DFT results

## Ti2Pd2In (P4/mbm)
r²SCAN results
lightness (L*): 81
redness (a*): -1
CIELAB b*: 4
CIE 1976 a,b chroma: 4

## ScAgGe (Pnma)
r²SCAN results
lightness (L*): 79
redness (a*): 1
CIELAB b*: 4
CIE 1976 a,b chroma: 5

## V4AuGaC2 (P-6m2)
r²SCAN results
lightness (L*): 79
redness (a*): 2
CIELAB b*: 4
CIE 1976 a,b chroma: 4

## CrNi5As (P4/mmm)
r²SCAN results
lightness (L*): 83
redness (a*): 2
CIELAB b*: 3
CIE 1976 a,b chroma: 4

## Sc8SnS4 (I4/m)
r²SCAN results
lightness (L*): 72
redness (a*): 0.00
CIELAB b*: 6
CIE 1976 a,b chroma: 6

## Mg3Rh2Ag2 (Cmmm)
r²SCAN results
lightness (L*): 83
redness (a*): 0.00
CIELAB b*: 7
CIE 1976 a,b chroma: 7

## Pt2Ag3Au4 (C2/m)
r²SCAN results
lightness (L*): 82
redness (a*): 1
CIELAB b*: 5
CIE 1976 a,b chroma: 5

## Y4CAsSe2 (P2/m)
r²SCAN results
lightness (L*): 63
redness (a*): -4
CIELAB b*: 5
CIE 1976 a,b chroma: 7

## La4NiIr2 (C2/m)
r²SCAN results
lightness (L*): 74
redness (a*): 1
CIELAB b*: 8
CIE 1976 a,b chroma: 8

## ScTaMn4 (R3m)
r²SCAN results
lightness (L*): 79
redness (a*): 2
CIELAB b*: 2
CIE 1976 a,b chroma: 2

## Gd3Rh2Ag (P4/mmm)
r²SCAN results
lightness (L*): 73
redness (a*): 4
CIELAB b*: 4
CIE 1976 a,b chroma: 6

## AgNi2S3 (P-3m1)
r²SCAN results
lightness (L*): 75
redness (a*): 4
CIELAB b*: -1
CIE 1976 a,b chroma: 4

## Li5Pt2Si (P-4m2)
r²SCAN results
lightness (L*): 83
redness (a*): 5
CIELAB b*: 13
CIE 1976 a,b chroma: 14

## FePd2Au2 (I4/mmm)
r²SCAN results
lightness (L*): 82
redness (a*): 3
CIELAB b*: 4
CIE 1976 a,b chroma: 5